DFT results

Pt2AuGa (P4/mmm, tetragonal) by r²SCAN => calculated band gap 0.00 eV
Hf5AlSn2 (C2/c), Sc substituting for Hf (15-fold site), 1 in 20 by r²SCAN => density of states within about 0.4 eV of the Fermi level 0.773 states/eV per atom
MgAg2Au3 (Cmmm, orthorhombic) by r²SCAN => volume 17.3 Å³ per atom
Ba4RhAsBr2 (P2/m, monoclinic) by HSE06 => calculated band gap 1.21 eV
In3Al2As3P2 (R3m, rhombohedral) by PBEsol => hole mass (harmonic mean over directions) 0.123 m_e, shear modulus (Hill average) 32.79 GPa, Young's modulus (Hill average) 84.39 GPa, elastic constant C11 115.6 GPa, elastic constant C12 43.62 GPa
NaGdIn2Br6 (C2, monoclinic) by r2SCAN+rVV10 shifted to the HSE06 gap => onset of direct absorption at 1 per μm 3.68 eV, calculated onset above band gap 0.14 eV, onset of direct absorption at 10 per μm 4.59 eV, direct absorption at 589 nm 0.00 per μm, efficiency of an ideal solar cell 0.5 μm thick by direct absorption 0.5 %
α-Si3N4 (P31c, trigonal), manganese-for-silicon substitution, site 6c at 0.08 0.51 0 by HSE06 (remark: further charges may be stable) => emission width at 300 K (hole capture at charge -2) 0.69 eV
InWN2 (P-6m2) by r²SCAN => shear modulus 85 GPa, Young's modulus 216 GPa
TlPrTe2 (R-3m, rhombohedral) by r2SCAN+rVV10 => electron mass (in the ab plane) 0.40 m_e, electron mass (along c) 2.8 m_e
Ca2Bi4Sb (I4/mmm) by r2SCAN+rVV10 => electrons per atom (filled shells, Bi 6s) 1.9, band centre from the Fermi level (filled shells, Bi 6s) -10.87 eV, electrons per atom (filled shells, Bi 6p) 3.6, band centre from the Fermi level (filled shells, Bi 6p) -2.52 eV, electrons per atom (filled shells, Sb 5s) 1.9, band centre from the Fermi level (filled shells, Sb 5s) -9.10 eV
ZnNiMnF6 (P-31c, trigonal) by r2SCAN+U => site moments (Ni) -1.74 μB, site moments (Mn) 4.30 μB
Ba2BiPuO6 (C2/m, monoclinic) by HSE06 => calculated least direct gap 2.41 eV
SrSc5Al3 (P63/mcm, hexagonal) by r²SCAN => states at the Fermi level 0.84 per eV per atom
Y2PdCu3Al4 (P-4m2) by r²SCAN => interband ε2 (3 eV) 8.3, interband ε2 (5 eV) 8.0
Y11Rh4Zn9 (Cmmm, orthorhombic) by r²SCAN => states at the Fermi level per eV per atom of its element (Y 4d) 0.76, states at the Fermi level per eV per atom of its element (Rh 4d) 0.23, states at the Fermi level per eV per atom of its element (Zn 3d) 0.012
Ca3Au4Zn4 (Immm, orthorhombic) by r²SCAN => states at Fermi level with spin-orbit coupling 0.46 per eV per atom
Ag2MgSnTe4 (I-4) by r2SCAN+rVV10 and r2SCAN => electron Frohlich coupling 0.149, electron polaron binding 3.2 meV, electron polaron mass 0.10 m_e, hole Frohlich coupling 0.274, hole polaron binding 6.0 meV, mean longitudinal polar phonon 22 meV
Mg5Ga2Al (P63/mmc, hexagonal) by r²SCAN => width of hyperbolic range 0.00 eV, mean interband ε2 from 800 to 2500 nm 47
LaCu4Ag8 (I4/mmm, tetragonal) by r²SCAN => quadrupole coupling size (Cu) 15.5 MHz, highest NQR line (Cu) 8.53 MHz
YWB4 (P6/mmm) by SCAN => volume 10.0 Å³ per atom
Fm-3m Ag (110)/Cmc21 BaZnF4 (010) junction by r2SCAN+rVV10 (remark: this method failed a lab check: work of separation) => work of separation 0.515 J/m²
HfNi4Cu (F-43m, cubic) by r²SCAN => density 10.83 g/cm³, mean distance to the nearest neighbour 2.470 Å, lattice constant a 6.637 Å, mean distance from the Hf site to its 16 nearest neighbours 2.784 Å
Ba2Ga7Ge (P-4m2) by r²SCAN => plasma frequency 5.02 eV, rms Fermi velocity 9.35 ×10⁵ m/s, resistivity times mean free path 19.4 ×10⁻¹⁶ Ω m², lowest plasma frequency 2.11 eV, highest plasma frequency 5.96 eV, resistivity times mean free path along best axis 14.0 ×10⁻¹⁶ Ω m²
zinc-blende MgSe, oxygen-for-selenium substitution by r2SCAN+rVV10 with HSE06 band edges => zero phonon line (electron capture at charge +1) 3.34 eV, relaxation energy (electron capture at charge +1) 0.49 eV, mean phonon energy (electron capture at charge +1) 31 meV, lower bound on the Huang Rhys factor (electron capture at charge +1) 15.7, classical barrier to nonradiative capture (electron capture at charge +1) 4.15 eV, emission peak if radiative (electron capture at charge +1) 2.85 eV